Calculated properties

crystal	symmetry	theory	bulk elastic modulus [GPa]
LaSc2Al3	P4/mmm, no. 123	r²SCAN	68
BaMgSnTe3	P21/m	r²SCAN+rVV10	21